Computed values

We ran r2SCAN meta-GGA on interstitial S in Zr3Al3C (space group Fd-3m) and found that its relaxation volume of one S interstitial is 9.1 Å³ and its ΔM_tot of the cell on adding one S atom is 0.00 μB.